{"formula": "Co6Ni5Rh", "sg": "No. 65", "xc": "r²SCAN", "elastic constant (C11) [GPa]": 247, "elastic constant (C12) [GPa]": 241, "elastic constant (C13) [GPa]": 148, "elastic constant (C22) [GPa]": 273, "elastic constant (C23) [GPa]": 177, "elastic constant (C33) [GPa]": 327}
{"formula": "a-In0.8Hf0.2O1.6", "xc": "r²SCAN+rVV10", "remark": "a learned potential made the glass; this method failed its lab check; its conductivities tend to be low", "Allen-Feldman thermal conductivity (600 K) [W/(m K)]": 0.887}
{"formula": "V4FeGaC2", "sg": "No. 187", "xc": "r²SCAN", "field gradient Vzz (Fe) [×10²¹ V/m²]": -8.98, "field gradient's asymmetry (Fe)": 0.00, "field gradient Vzz (Ga) [×10²¹ V/m²]": -12.4, "field gradient's asymmetry (Ga)": 0.00, "quadrupole coupling size (Ga) [MHz]": 51.1, "highest NQR line (Ga) [MHz]": 25.5}
{"formula": "1L-GeS contacted by niobium disulfide", "xc": "r²SCAN+rVV10", "unrelaxed work of separation [J/m²]": 0.374, "spacing [Å]": 2.99, "work function of the contact [eV]": 6.26, "change of vacuum level on adding the sheet [eV]": -0.877}
{"formula": "RbLaO2(0001) grown on calcium peroxide (001)", "xc": "r²SCAN+rVV10", "work of separation [J/m²]": 0.21, "shortest distance across [Å]": 3.04, "interface dipole [eV]": -0.34}
{"formula": "KH2AsO4", "sg": "No. 43", "xc": "r²SCAN", "density [g/cm³]": 2.86, "energy above competing phases [meV/atom]": -30, "cohesive energy [eV/atom]": 3.94, "measured": "KH2AsO4 (tetragonal, I-42d): density = 2.867 g/cm³"}
{"formula": "Sr2Ir3PtGa4", "sg": "No. 115", "xc": "GGA-PBEsol", "density of states within about 0.4 eV of the Fermi level [states/eV per atom]": 0.378}
{"formula": "Cs4Zn2PbSn", "sg": "No. 38", "xc": "r²SCAN", "field gradient Vzz (Zn) [×10²¹ V/m²]": -12.3, "field gradient's asymmetry (Zn)": 0.39, "quadrupole coupling size (Zn) [MHz]": 36.4, "highest NQR line (Zn) [MHz]": 10.6, "field gradient Vzz (Pb) [×10²¹ V/m²]": 7.46, "field gradient's asymmetry (Pb)": 0.55}
{"formula": "W6Al2GaC3", "sg": "Cm", "xc": "GGA-PBEsol", "longitudinal speed of sound in a polycrystal [km/s]": 5.241, "transverse speed of sound in a polycrystal [km/s]": 2.708, "elastic Debye temperature [K]": 384.8}
{"formula": "Mg3Hg2Se5", "sg": "No. 119", "xc": "r²SCAN+rVV10, without spin-orbit coupling, over all directions", "mean electron mass [electron masses]": 0.16}
{"formula": "Cr2Se3", "sg": "P-1", "xc": "r²SCAN", "states at the Fermi level [per eV per atom]": 0.049}
{"formula": "AcNiIrO6", "sg": "P312", "xc": "r²SCAN+U shifted to the HSE06 gap", "theoretical onset above band gap [eV]": 0.04, "onset of direct absorption at 10 per μm [eV]": 1.89, "direct absorption at 589 nm [per μm]": 25, "efficiency of an ideal solar cell 0.5 μm thick by direct absorption [%]": 27.7}